Computed values

[r2SCAN+rVV10] LiTlUTe3 [Cmcm, #63]: E above hull = 32 meV per atom, E_coh per atom = 3.79 eV per atom, density = 7.19 g/cc, formation energy with SOC = -0.848 eV per atom